Computed values

Crystal, Space group, Case, Theory, Remark, Result
Fe3MnCa2Sr2O12, Pm, "neutral O vacancy, O-rich", r2SCAN+U, -, energy of formation 0.5 eV
mercury selenide, Pnma, -, r2SCAN+rVV10, -, C44 10.1 GPa; C55 12.5 GPa; C66 2.2 GPa
Sr2AgCuF8, P-1, -, r2SCAN meta-GGA, -, C11 74.2 GPa; C12 34.9 GPa; C13 35.2 GPa; C22 93.6 GPa; C23 39.0 GPa; C33 74.8 GPa
Ag2PdS2O8, P-1, -, r2SCAN meta-GGA, -, silver electric field gradient (V_zz) 4.01 ×10²¹ V/m²; Ag quadrupolar asymmetry parameter η_Q 0.71; sulfur electric field gradient (V_zz) -2.80 ×10²¹ V/m²; S quadrupolar asymmetry parameter η_Q 0.72; magnitude of the S quadrupole coupling constant 4.70 MHz; max. NQR freq. (S) 2.55 MHz
TlSe-type In0.5Ga0.5Te, -, at 4 GPa, MACE-MPA-0 (machine-learned potential), -, lowest optical phonon frequency at Γ (imaginary shown as negative) 13.77 1/cm
h-boron nitride, -, complex formed by a B vacancy and a N vacancy, HSE06 hybrid DFT, the host may rearrange around v_B–v_N(+2); shallow levels aren't counted, maximum stable charge 2 e
Eu2BaSi3O10, P21/m, -, HSE06 hybrid DFT, -, calculated smallest direct gap 3.38 eV
EuPbTe2, P4/mmm, -, r2SCAN+rVV10, -, tellurium 5s occupation number per atom 1.7; DOS-weighted average of E − E_VBM over occupied Te 5s states -11.65 eV; tellurium 5p occupation number per atom 4.5; DOS-weighted average of E − E_VBM over occupied Te 5p states -3.04 eV
ordered Mg0.5Hg0.5Se, P3m1, -, r2SCAN+rVV10, -, energy above the ground-state hull 80 meV/atom; E_coh 2.77 eV/atom; density 6.47 g/cm³; formation energy E_f calculated with spin–orbit coupling (SOC) -0.787 eV/atom
OsRb5O6, C2/m, -, r2SCAN meta-GGA, -, μ_0M 0.051 T
AcTlSe2, R-3m, -, r2SCAN+rVV10, -, selenium 4p occupation number per atom 4.6; DOS-weighted average of E − E_VBM over occupied Se 4p states -1.89 eV
AlGa10Mg6, P-31m, -, r2SCAN meta-GGA, -, (ρλ)_max (worst transport axis) 10.8 ×10⁻¹⁶ Ω m²
ordered Cd0.5Zn0.5Se0.5S0.5, P3m1, -, HSE06+SOC, -, ratio of electrical conductivity to relaxation time at 900 K without doping 0.00032 ×10¹⁸ per Ω m s
BaGe2F6, C2/c, at 300 K, r2SCAN meta-GGA, -, Λ_median of heat-carrying phonons 7.3 nm; median v_g (heat carriers) 1.7 km s⁻¹; median relaxation time of heat-carrying phonons 4.0 ps
Zr2PbO2, I4/mmm, -, r2SCAN meta-GGA, -, PDOS(E_F) of lead 6s orbitals per eV per atom of Pb 0.013; PDOS(E_F) of lead 6p orbitals per eV per atom of Pb 0.39; PDOS(E_F) of zirconium 4d orbitals per eV per atom of Zr 0.89; PDOS(E_F) of oxygen 2p orbitals per eV per atom of O 0.052
ordered Al0.5In0.5VO4, C2/m, -, DFT (PBEsol), -, low-frequency dielectric constant 9